DFT results

Measurements on AgCl (cerargyrite, Fm-3m) find a density of 5.55 g/cm³ (298 K). Within rev-vdW-DF2, silver monochloride (P63/mmc) is found to have a crystal density of 4.72 g/cm^3 and an energy above the convex hull of competing phases of 45 meV/atom.
The (3 1 1) facet of Sr2(CN2)F2 (Cmce) was studied in r2SCAN+rVV10, where its surface ionization energy equals 4.28 eV.
Cs2CeP2S7 (C2) was studied in r2SCAN+rVV10, where its average electron effective mass equals 30.00 mₑ.
Within DFT (r2SCAN), Hf3Al (P63/mmc) is found to have a hafnium 5d occupation number per atom of 3.1, a normalized first moment of the occupied Hf 5d projected density of states about EF of -1.61 eV, an aluminum 3p occupation number per atom of 2.3 and a normalized first moment of the occupied Al 3p projected density of states about EF of -2.55 eV.
Within r2SCAN with HSE06 band edges, a chromium substitutional on tantalum (CrTa) in wolframite indium orthotantalate (remark: further charges may be stable) is found to have an E_ZPL (electron capture, initial charge 0) of 2.98 eV, a lattice relaxation energy for electron capture by the 0 charge state of 0.88 eV, a mean phonon energy ħω for electron capture at q = 0 of 74 meV, a lower-bound estimate of the Huang–Rhys parameter S for electron trapping in charge state 0 of 11.9, a configuration-coordinate crossing-point barrier for electron capture by the 0 charge state of 1.24 eV and a luminescence band maximum for radiative capture of an electron by the defect with charge 0 of 2.10 eV.
Within hybrid DFT (HSE06), Li6CdGe3Te2Se4S4 (Pc) is found to have a calculated direct band gap of 2.85 eV and a calculated band gap including spin-orbit coupling of 2.73 eV.
Within SCAN, NbIrAgAl (P42/mmc) (on the lattice of NbIrCuAl) is found to have a density of states N(E) averaged over approximately EF ± 0.2 eV of 0.412 states/eV per atom.
Within MS-PBEl, Y2O (P63mc) is found to have a calculated bandgap of 0.00 eV.
a ScSb (100)/ZnSe (110) junction was studied in r2SCAN+rVV10, where its minimum distance across the interface d_min equals 2.77 angstrom and its interface dipole equals -0.23 eV.
Within hybrid DFT (HSE06), a chlorine substitutional on oxygen (ClO) in melt-quenched amorphous Zn0.2Sn0.2O0.6 (mean value for the sites sampled) (remark: this method failed its lab check; a learned potential made the glass; often metastable) is found to have a transition level (+1/−1) above Ev of 2.84 eV and a transition level (+1/−1) below Ec of -0.31 eV.
BaAgAuF6 (C2) was studied in vdW-DF-C09 (remark: without LO-TO splitting), where its highest optical phonon frequency at Γ equals 557 cm-1.
Cd3In2Br8 (C2/m) was studied in r2SCAN+rVV10, where its energy spacing of the two uppermost valence bands equals 0.09 eV.